Calculated properties

Formula, Space group, Theory, Result
Y6GeAs2Te3, C2/m, r²SCAN+rVV10, density of states at the Fermi level with spin-orbit coupling 0.32 per eV per atom
La3TeS2, No. 164, r²SCAN+rVV10, density of states at the Fermi level with spin-orbit coupling 0.54 per eV per atom
SnAl2SrSi, No. 156, r²SCAN, density of states at the Fermi level with spin-orbit coupling 0.16 per eV per atom
Cu2PtSc, No. 139, r²SCAN, density of states at the Fermi level with spin-orbit coupling 0.38 per eV per atom; cohesive energy with SOC 4.84 eV per atom
WMo2Te4Se2, P3m1, r²SCAN+rVV10, density of states at the Fermi level with spin-orbit coupling 0.014 per eV per atom
Ce2WC2, P42/mnm, r²SCAN, density of states at the Fermi level with spin-orbit coupling 1.02 per eV per atom
AuAg2La3, No. 65, r²SCAN, density of states at the Fermi level with spin-orbit coupling 0.76 per eV per atom
Zn3PtNb2, No. 194, r²SCAN, density of states at the Fermi level with spin-orbit coupling 0.60 per eV per atom; cohesive energy with SOC 4.08 eV per atom
ZnAu3Zr, No. 12, r²SCAN, density of states at the Fermi level with spin-orbit coupling 0.24 per eV per atom
VSiTe, P4/nmm, r²SCAN+rVV10, density of states at the Fermi level with spin-orbit coupling 0.63 per eV per atom
La8Sb3Te4Se, No. 166, r²SCAN+rVV10, density of states at the Fermi level with spin-orbit coupling 0.46 per eV per atom
Au3Cu2Pd4, No. 12, r²SCAN, density of states at the Fermi level with spin-orbit coupling 0.40 per eV per atom
RuBi6O12, No. 2, r²SCAN, density of states at the Fermi level with spin-orbit coupling 0.17 per eV per atom
Pt4Ni5, No. 139, r²SCAN, density of states at the Fermi level with spin-orbit coupling 1.29 per eV per atom; cohesive energy with SOC 4.91 eV per atom
PtRh, No. 123, r²SCAN, density of states at the Fermi level with spin-orbit coupling 1.54 per eV per atom; cohesive energy with SOC 5.23 eV per atom
SnSr, No. 62, r²SCAN, density of states at the Fermi level with spin-orbit coupling 0.32 per eV per atom
Al4PtRhY2, No. 38, r²SCAN, density of states at the Fermi level with spin-orbit coupling 0.56 per eV per atom; cohesive energy with SOC 5.09 eV per atom
IrMn3Te8, No. 166, r²SCAN+rVV10, density of states at the Fermi level with spin-orbit coupling 0.40 per eV per atom
IrBaO2, No. 63, r²SCAN, density of states at the Fermi level with spin-orbit coupling 0.35 per eV per atom
Mn2TeSe3, P-3m1, r²SCAN+rVV10, density of states at the Fermi level with spin-orbit coupling 0.34 per eV per atom
Au7AgCa2, No. 115, r²SCAN, density of states at the Fermi level with spin-orbit coupling 0.42 per eV per atom
Ir2CaO6, No. 62, r²SCAN, density of states at the Fermi level with spin-orbit coupling 0.50 per eV per atom; cohesive energy with SOC 4.99 eV per atom
Pb2PdCs, No. 63, r²SCAN, density of states at the Fermi level with spin-orbit coupling 0.37 per eV per atom
SnRh5P, No. 123, r²SCAN, density of states at the Fermi level with spin-orbit coupling 0.73 per eV per atom